1. Sc2Ni2In (space group Cmmm, no. 65): r²SCAN unit cell volume (10 atoms) 173.6 Å³
2. Cd4S3Se (space group Pm, no. 6): Stillinger-Weber (force field) cell volume 204.2 Å³, number of atoms in the cell 8, volume per atom 25.52 Å³
3. Ag4Bi (space group C2/m, no. 12): PBEsol cell volume (Z = 2) 190.8 Å³
4. BaBe3O4 (space group P-62c, no. 190): PBE volume of the conventional unit cell (16 atoms) 176.1 Å³
5. Rb2MgSnS4 (space group I-4, no. 82): r2SCAN+rVV10 unit cell volume (16 atoms) 462.1 Å³, volume per atom 28.88 Å³
6. HfMoN2 (space group P-3m1, no. 164): PBE cell volume (Z = 1) 44.04 Å³
7. La2Pd6Sn (space group P-3m1, no. 164): r2SCAN+SOC cell volume 180.1 Å³, number of formula units Z 1
8. BaTiO3 (space group Amm2): PBE conventional cell volume 134.9 Å³, number of atoms in the cell 10
9. BaRhGe2 (space group Cmcm, no. 63): r²SCAN unit-cell volume 365.3 Å³, number of formula units Z 4, volume per atom 22.83 Å³
10. Cs2RbCa2VMo2O12 (space group Cc, no. 9): r²SCAN cell volume 1443 Å³, number of atoms in the cell 80
11. Mg3Cu5S7Se (space group P3m1, no. 156): PBEsol conventional cell volume (Z = 1) 308.7 Å³
12. K2GaH5 (space group P4/mmm): r²SCAN (remark: doubtful: two programs disagree under PBEsol) cell volume 122.0 Å³, number of formula units Z 1, volume per atom 15.26 Å³
13. Cs6Pb2O5 (space group C2/m, no. 12): r2SCAN+rVV10 volume of the conventional unit cell (26 atoms) 749.3 Å³, volume per atom 28.82 Å³
14. PdZnF6 (space group R-3, no. 148): PBEsol volume of the unit cell (hexagonal axes, 24 atoms) 291.9 Å³, volume per atom 12.16 Å³
15. YAuSb2 (space group P4/nmm, no. 129): PBEsol volume of the unit cell 186.1 Å³, number of formula units Z 2
16. skutterudite CeOs4P12: B3LYP unit cell volume (34 atoms) 546.4 Å³
17. NiAs-type vanadium monophosphide (space group P6_3/mmc, no. 194): r²SCAN unit cell volume (Z = 2) 53.13 Å³
18. Sr3Au8 (space group Immm, no. 71): r²SCAN cell volume V (22 atoms) 533.5 Å³
19. CdZnSSe (space group P3m1): PBE cell volume V 99.35 Å³, number of formula units Z 1
20. NbIrNiAl (space group F-43m, no. 216): PET-OMat-S (machine-learned potential) unit cell volume 234.0 Å³, number of formula units Z 4
21. YTiPtPd (space group F-43m, no. 216): MACE-MPA-0 (machine-learned potential) unit-cell volume (Z = 4) 301.5 Å³
22. Na2Ag2USe4 (space group C2/m, no. 12): r²SCAN unit-cell volume (18 atoms) 449.5 Å³, volume per atom 24.97 Å³
23. Ag2MnCl4 (space group I-4, no. 82): r²SCAN unit cell volume 368.8 Å³, number of atoms in the cell 14
24. Na2HfCr3O8 (space group R-3m, no. 166): PBE+U unit cell volume (hexagonal axes, Z = 3) 509.9 Å³
25. N-phase sodium metaniobate: LDA unit cell volume (hexagonal axes) 346.6 Å³, number of atoms in the cell 30, volume per atom 11.55 Å³
26. Pt8Ga2AlGe5 (space group Pm, no. 6): OFR2 volume of the conventional unit cell 255.5 Å³, number of formula units Z 1
27. ScPtPdZn (space group I-4m2, no. 119): SCAN+rVV10 conventional cell volume (Z = 2) 121.7 Å³
28. BiSbGeO5 (space group Cm, no. 8): r2SCAN0 cell volume (32 atoms) 459.5 Å³
29. NbMo3S8 (space group Pmm2, no. 25): GFN1-xTB (tight binding) (remark: doubtful: it relaxed to a cell whose proportions differ from the given one's by over 8%) unit cell volume (12 atoms) 207.8 Å³
30. MnCo2B4 (space group Immm, no. 71): r²SCAN conventional cell volume 107.2 Å³, number of formula units Z 2
31. Fr3KCl4 (space group Cmmm): r²SCAN cell volume V (Z = 2) 672.6 Å³
32. MgNd (space group P4/mmm, no. 123): r²SCAN cell volume V 61.60 Å³, number of atoms in the cell 2